Computed values

r2SCAN+rVV10 run on VTaKCl₇ [P4₂/mmc, No. 131] finished: maximum altermagnetic spin splitting = 0.22 eV, average altermagnetic spin splitting = 0.040 eV, E(lowest non-altermagnetic order) − E(lowest altermagnetic order) = 18.8 meV per magnetic atom